Computed values

At the DFT-r2SCAN level, Mg14HfZr (space group Pm) (remark: metallic, and in good metals electrons carry most of the heat) shows a B/G of 1.80, a longitudinal sound velocity of 5.35 km/s, a shear wave velocity of 3.02 km/s, an average elastic wave velocity v_m of 3.36 km/s, a Debye temperature T_D of 355 K and a κ_L,min of 0.80 W/(m K).